Calculated properties

## Ga27BiAs26 [F-43m]
DFT-PBEsol results
cell volume: 4955 Å³
number of atoms in the cell: 216

## Ta4Ru2NiPdSn4 [I-4]
DFT-HSE06 results
cell volume (Z = 2): 456.4 Å³

## In2Ga2PSb3 [Pmm2]
DFT-PBE results
cell volume V (8 atoms): 244.7 Å³

## CuAgHgSnS4 [I-4]
DFT (LDA) results
unit cell volume (Z = 2): 347.2 Å³
volume per atom: 21.70 Å³

## cubic lithium antimonide
rVV10 results
cell volume V (16 atoms): 284.1 Å³

## TaWMo [Amm2]
EAM (force field) results
volume of the unit cell (Z = 4): 197.0 Å³

## BaAg2Ga2 [I4/mmm]
DFT-PBEsol results
cell volume: 226.0 Å³
number of formula units Z: 2

## C2ONSF [Pnma]
r2SCAN+D4 results
volume of the unit cell: 371.0 Å³
number of atoms in the cell: 24

## Sn3SiC [Cm]
SevenNet-l3i5 (machine-learned potential) results
unit cell volume: 472.4 Å³
number of formula units Z: 4

## BAs [P63/mmc]
DFT (LDA) results
cell volume: 70.96 Å³
number of formula units Z: 2

## Zr3Sc [Pm-3m]
DFT-PBEsol results
cell volume V: 89.07 Å³
number of formula units Z: 1
volume per atom: 22.27 Å³

## Tl2PbBr4 [C2/m]
DFT-PBEsol results
volume of the unit cell: 486.5 Å³
number of atoms in the cell: 14